Compound; Symmetry; Method; Shortest Ag–X distance (X in the first shell) [Å]; Maximum first-shell bond length around silver [Å]
K₂Ag₂ThS₄; C2/m; HSE06; 2.545; 2.920